With HSE, we obtain for Rb4CdV5O15Cl (P4) an electronic dielectric constant of 3.12, a n of 1.77, an optical anisotropy Δn of 0.175, a R (below Eg) of 0.077 and an electronic polarizability of 46.1 Å³ per formula unit.
With r2SCAN+rVV10 with HSE06 band edges, we obtain for the rhombohedral Bi₂Se₃(0001)/rock-salt LiI(111) interface a valence-band offset (Bi₂Se₃ minus LiI) of -0.244 eV and a conduction-band offset (Bi₂Se₃ minus LiI) of -4.99 eV.